| compound | symmetry | system | functional | result |
|---|---|---|---|---|
| VMgO3 | Cmcm | - | r2SCAN+U | maximum phonon wavenumber 1071 1/cm; highest zone-center longitudinal optical phonon frequency 1071 1/cm; phonon band center 415 1/cm; first-moment Debye temperature 797 K; maximum phonon gap width Δω_max 232 1/cm; zero-point energy 77.3 meV per atom |
| C22H40N2O4 | P-1 | - | r2SCAN+rVV10 shifted to the HSE06 gap | n (λ = 589 nm, E at 40° to c) 1.53; refractive index at 589 nm for light polarized at 52° to b 1.63; refractive index at 589 nm for light polarized at 39° to b 1.67 |
| NaNiH3 | Pm-3m | - | HSE06 | magnitude of the largest Ni magnetic moment within atomic spheres 1.14 μ_B |
| Li2CaOsO6 | P21/c | 189Os Mössbauer spectrum | r²SCAN | isomer shift δ at the Os site referred to the iridium-189 source -2.78 mm/s |
| WGe | P213 | uniaxial strain ∥ [111]: -3% | r²SCAN | DOS within ~0.2 eV of EF 0.573 states/eV per atom; strain energy per atom 14.63 meV per atom; uniaxial stress σ (positive in tension) -10.15 GPa |
| cubic diamond (C) | - | Si(C)–Si(C) pair | HSE06 | pairing energy for p-type limit, EF = Ev (energy released on pairing) -2.60 eV; pairing energy for EF = Ev + Eg/2 (energy released on pairing) -2.95 eV; pairing energy for n-type limit, EF = Ec (energy released on pairing) -2.63 eV; pairing energy for neutral pair from neutral constituents (energy released on pairing) -2.95 eV |
| ZnAg2Ca3 | P4/mmm | - | r²SCAN | G-modulus 16.6 GPa; elastic modulus 43.7 GPa; Poisson coefficient 0.31; density 4.48 g/cm³; bulk modulus 39.1 GPa; universal anisotropy factor AU 0.18 |
| Mn3Ca4SbO12 | P-1 | - | r2SCAN+U | C11 290 GPa; C12 122 GPa; C13 123 GPa; C22 280 GPa; C23 114 GPa; C33 297 GPa |